tetragonal AgW4 (I4/m) by r2SCAN+SOC => unit cell volume (Z = 2) 161.9 Å³
NbMo (Cmmm) by PBE => unit cell volume 67.15 Å³, number of formula units Z 2
tetragonal As2Cd2CsK (P4mm) by PBEsol => unit cell volume 175.9 Å³, number of atoms in the cell 6, volume per atom 29.32 Å³
cubic Cr2Pt (Fd-3m) by LDA => unit cell volume (24 atoms) 290.8 Å³
triclinic Ni8O9 (P-1) by r2SCAN+U => unit cell volume 160.5 Å³, number of formula units Z 1
Ba8NBi4F (C2/m) by LDA => unit cell volume 1009 Å³, number of atoms in the cell 28
HfN (P63/mmc) by PBEsol (remark: doubtful) => unit cell volume (Z = 2) 45.53 Å³
trigonal Si3Sn (P3m1) by PET-OMat-S (machine-learned potential) => unit cell volume 95.71 Å³, number of formula units Z 1, volume per atom 23.93 Å³
hexagonal SZr2 (P6_3/mmc) by SCAN => unit cell volume 122.1 Å³, number of atoms in the cell 6
monoclinic InS (C2/m) by revPBE+D3(BJ) => unit cell volume (8 atoms) 180.0 Å³
hexagonal AlGa2Zr6 (P-62m) by r²SCAN => unit cell volume (9 atoms) 188.2 Å³
hexagonal SeTe2V3 (P6_3/mmc) by r2SCAN+rVV10 => unit cell volume (Z = 2) 254.0 Å³, volume per atom 21.17 Å³
orthorhombic CNNbZr (Pmma) by PBEsol => unit cell volume (8 atoms) 91.24 Å³, volume per atom 11.41 Å³
orthorhombic Sb2Te3 (Fdd2) by r²SCAN (remark: doubtful: it relaxed to a cell whose proportions differ from the given one's by over 8%) => unit cell volume 1421 Å³, number of atoms in the cell 40
beta-quartz GeO2 (P6222) by PBEsol => unit cell volume (9 atoms) 147.8 Å³
rhombohedral DyNaO2 (R-3m) by r²SCAN => unit cell volume (hexagonal axes) 165.0 Å³, number of formula units Z 3, volume per atom 13.75 Å³